First-principles data

At the r2SCAN with HSE06 band edges level, the $\mathrm{Be_{In}}$ defect in ZnInGaO$_4$ (R3m, rhombohedral) (remark: further charges may be stable) shows a number of unpaired electrons per defect of charge +3 of 0.00, a number of unpaired electrons per defect of charge +2 of 1, a number of unpaired electrons per defect of charge 0 of 1 and a number of unpaired electrons per defect of charge -1 of 0.00.
At the r2SCAN+rVV10 level, a film of Pm$\bar{3}$m NbIr$_3$ (100) on I4/mmm Mn$_2$Au (001) shows a separation work of 3.96 J/m², a minimum atom–atom distance between film and substrate of 2.38 angstrom and a work function of NbIr$_3$ minus that of Mn$_2$Au of 0.92 eV.
At the r²SCAN level, Sc2Mg5In (Amm2) shows an ε$_2$ at 0.5 eV excluding the intraband (Drude) term of 67, an ε$_2$ at 0.75 eV excluding the intraband (Drude) term of 45, an ε$_2$ at 1 eV excluding the intraband (Drude) term of 34, an ε$_2$ at 1.25 eV excluding the intraband (Drude) term of 32, an ε$_2$ at 1.5 eV excluding the intraband (Drude) term of 28 and an ε$_2$ at 2 eV excluding the intraband (Drude) term of 19.
At the r²SCAN level, CaIn$_2$O$_4$ (Cmcm, orthorhombic) shows an In 5s orbital occupancy per atom of 0.6, a centroid of the occupied In 5s PDOS (E$_{VBM}$ = 0) of -4.52 eV, an In 5p orbital occupancy per atom of 0.7, a centroid of the occupied In 5p PDOS (E$_{VBM}$ = 0) of -2.78 eV, an O 2p orbital occupancy per atom of 5.1 and a centroid of the occupied O 2p PDOS (E$_{VBM}$ = 0) of -1.67 eV.
According to r2SCAN+rVV10, 2H-TaS2 (P63/mmc) (remark: the magnetic order is undecided) has a maximum local magnetic moment of 0.30 μ_B, a magnetization of 0.13 T, an absolute value of the spin polarization at E$_F$ of 46 % and an energy of the lowest non-ferromagnetic order relative to the ferromagnetic state of 2 meV per magnetic atom.
According to r2SCAN + SOC, Ba$_7$Sc$_6$Al$_2$O$_{19}$ (P6$_3$/mmc, hexagonal) has a spin splitting ΔE$_{VB}$ of 0.00 meV, an α (VB spin splitting) of 0.00 eV Å, a conduction-band spin splitting Δ$_c$ of 0.00 meV and a coefficient α of the linear-in-k spin splitting in the conduction band of 0.00 eV Å.
According to r2SCAN+rVV10, a (0001)-oriented surface of Cd$_3$PI$_2$ (P$\bar{3}$m1, trigonal) has a surface ionisation energy of 4.3 eV.
According to PBEsol, Hf$_6$ZrTiPd$_4$ (I4mm, tetragonal) has an aggregate compressional wave velocity V$_P$ of 4.267 km/s, a shear sound speed (polycrystalline) of 2.177 km/s and an elastic Debye temperature θ$_D$ of 274.6 K.
At the r2SCAN+rVV10 level, a film of I4/mmm In (101) on P$\bar{3}$m1 La$_2$O$_3$ (0001) shows a minimum atom–atom distance between film and substrate of 2.36 angstrom and a dipole-induced potential shift at the interface of 0.780 eV.
According to r2SCAN+U, NiIrO$_4$ (Cmmm, orthorhombic) has a second-order elastic constant C$_{44}$ of 72.5 GPa, a second-order elastic constant C$_{55}$ of 120 GPa and a second-order elastic constant C$_{66}$ of 30.7 GPa.
At the r²SCAN level, Y$_4$PdGa$_{12}$ (Im$\bar{3}$m, cubic) shows a second-order elastic constant C$_{11}$ of 161 GPa, a second-order elastic constant C$_{12}$ of 49.3 GPa and a second-order elastic constant C$_{44}$ of 60.8 GPa.
According to r2SCAN+rVV10, I4/mmm SrGa4(103) on Cmcm HfSi2(001) has a separation work of 1.64 J/m², a minimum atom–atom distance between film and substrate of 2.45 angstrom and a work function of SrGa$_4$ minus that of HfSi$_2$ of -0.490 eV.
According to r²SCAN, a (10-11) film of BaGa3 (about 7 Å thick, with Ge for the outermost Ga) has an average DOS within approximately ±0.2 eV of the Fermi level of 0.319 states/eV per atom.
According to r²SCAN, Cu$_3$Sn$_4$O$_{12}$ (Im$\bar{3}$, cubic) (remark: has imaginary modes; without LO-TO splitting) has a top zone-centre optical mode of 669 cm⁻¹.
At the r2SCAN+rVV10 level, a film of P$\bar{6}$m2 WN (10$\bar{1}$0) on Fm$\bar{3}$m Rb$_2$Te (111), lattice match 3 shows a minimum atom–atom distance between film and substrate of 2.96 angstrom and a dipole-induced potential shift at the interface of 1.77 eV.
At the MACE-MPA-0 (machine-learned potential) level, Au$_2$SiS$_3$ (Cmc2$_1$, orthorhombic) shows a lowest Γ-point phonon frequency excluding acoustic modes (imaginary reported as negative) of 33.37 cm⁻¹.
According to r²SCAN, LiSb$_3$O$_4$Br$_2$ (Amm2, orthorhombic) has a Pugh's ductility index (B/G) of 1.87, a longitudinal sound velocity v$_L$ of 4.02 km/s, a transverse elastic wave velocity v$_t$ of 2.25 km/s, an average elastic wave velocity v$_m$ of 2.50 km/s, a Debye temperature of 286 K and a minimum lattice thermal conductivity of 0.70 W/mK.
According to HSE06, Nb on Zr's site in HfZr3O8 (I-42m) (site 4d at 0 0.5 0.25) has a zero-phonon energy for hole capture at a centre of charge 0 of 3.91 eV, a relaxation energy E$_{rel}$ (hole capture, initial charge 0) of 1.11 eV, a mean phonon energy ħω for hole capture at q = 0 of 71 meV, a lower limit on the Huang–Rhys factor for hole capture by a center of charge 0 of 15.7, a classical activation barrier to radiationless hole capture at a centre of charge 0 of 1.76 eV and a PL peak position for radiative hole capture by the 0 charge state of 2.80 eV.
According to r2SCAN+rVV10, C$_3$H$_{16}$N$_6$O$_2$S$_3$ (C2/c, monoclinic) has an electron effective mass m* of 3.60 mₑ.
At the r2SCAN+rVV10 level, C$_{12}$H$_{38}$B$_4$N$_2$O$_6$ (P$\bar{1}$, triclinic) shows a m$_e$* at 3° from [10$\bar{1}$] of 1.4 mₑ, a m$_e$* at 6° from [111] of 1.6 mₑ and an electron effective mass m$_e$* (18° off the b-axis) of 3.3 mₑ.
According to r²SCAN, HfZrTiNi$_4$As$_4$ (Pm, monoclinic) has a second-order elastic constant C$_{44}$ of 85.5 GPa, a second-order elastic constant C$_{55}$ of 66.7 GPa, a second-order elastic constant C$_{66}$ of 76.7 GPa, a second-order elastic constant C$_{15}$ of -7.0 GPa, a second-order elastic constant C$_{25}$ of -1.2 GPa and a second-order elastic constant C$_{35}$ of -8.6 GPa.
According to r²SCAN, LaTiIr (P4/nmm, tetragonal) has a real part of the dielectric constant at a wavelength of 633 nm of 3.1 and an imaginary relative permittivity (2nk) at 633 nm of 14.
At the PBEsol level, the $\mathrm{Va_{N}}^{0}$ defect in Ca$_2$NH (Fd$\bar{3}$m, cubic) (32-atom simulation cell) (remark: doubtful: the moment doesn't fit the electron count, so bands are partly filled on this k-mesh) shows a total spin moment m$_s$ of the cell of 0.890 μ_B and a maximum local spin moment of 0.018 μ_B.
At the PBEsol level, Ba$_4$PtP (C2/c, monoclinic) shows an incompressibility of 15 GPa.
According to r²SCAN, Ag$_2$Zn$_2$TeO$_6$ (C2/m, monoclinic) has a static dielectric constant κ of 8.
At the r2SCAN+rVV10 level, BaN$_2$Br$_2$ (P$\bar{3}$m1, trigonal) shows a m$_e$* in the ab plane of 3.9 mₑ and an electron mass parallel to the c-axis of 1.6 mₑ.
At the r²SCAN level, a (101)-oriented surface of BaPd$_2$Bi (Pnma, orthorhombic) shows a work function of 2.8 eV.
According to r²SCAN, melt-quenched amorphous (SiO$_2$)$_{0.773}$(B$_2$O$_3$)$_{0.184}$(P$_2$O$_5$)$_{0.043}$ (remark: a learned potential made the glass) has a static relative permittivity ε$_r$ of 3.811.
At the r2SCAN+rVV10 with HSE06 band edges level, R-3c Cr2O3(0001) on F-43m CdS(111)B, fit 2 shows a valence band discontinuity ΔE$_v$ (positive if higher in Cr$_2$O$_3$) of -0.254 eV and a conduction band discontinuity ΔE$_c$ (positive if higher in Cr$_2$O$_3$) of 2.18 eV.
According to r2SCAN+rVV10, Mg$_3$(PO$_4$)$_2$·8H$_2$O (C2/m, monoclinic) has an average Bader volume per Mg atom of 4.6 Å3, an average Bader volume per H atom of 1.7 Å3, an average Bader volume per P atom of 2.7 Å3 and an average Bader volume per O atom of 15.2 Å3.
At the r²SCAN level, rock-salt TmS shows a ratio of absorption cross-section to particle volume for a small sphere suspended in water at wavelengths of 400 to 700 nm of 71 μm²/μm³ and a ratio of absorption cross-section to particle volume for a small sphere suspended in water at wavelengths of 700 to 1350 nm of 1.6 μm²/μm³.
At the HSE06 level, interstitial O in amorphous Zr2Al2O7 (mean over sites) (remark: this method failed its lab check; a learned potential made the glass) shows a (+/0) thermodynamic transition level above the valence band edge of 0.81 eV, a donor ionization energy (+/0) of 4.46 eV, an acceptor ionization energy (0/−) of 2.33 eV, a (0/−) thermodynamic transition level below the conduction band edge of 2.95 eV, a (−/2−) thermodynamic transition level above the valence band edge of 1.79 eV and a (−/2−) thermodynamic transition level below the conduction band edge of 3.49 eV.